- InAs(100) covered by Si(100): r2SCAN+rVV10 with HSE06 band edges electron barrier from the substrate into the film 0.82 eV
- AlP(110) covered by CuGaS₂(110): r2SCAN+rVV10 (remark: this method missed its lab check) electron barrier from the substrate into the film 0.03 eV
- BeTe(110) covered by GaP(110): r2SCAN+rVV10 (remark: this method missed its lab check) electron barrier from the substrate into the film -0.61 eV
- Ge(110) covered by GaP(110): HSE06 (remark: this method missed its lab check) electron barrier from the substrate into the film 0.38 eV; vs measured: the interface of Ge with GaP: conduction band offset 0.77 eV (in size, (110) face, amorphous Ge on GaP(110), photoemission)
- F-43m CdS(110) on I-42d CuInSe2(110): r2SCAN+rVV10 with HSE06 band edges (remark: this method missed its lab check) electron barrier from the substrate into the film 0.25 eV; vs measured: the interface of CdS with CuInSe2: conduction band offset 0 eV (in size, film, Cu-poor polycrystalline CuInSe2, chemical-bath CdS, S/Se intermixed interface, inverse photoemission and photoemission)
- cubic CdSe(110) covered by GaSb(110): r2SCAN+rVV10 with HSE06 band edges (remark: this method missed its lab check) electron barrier from the substrate into the film 0.65 eV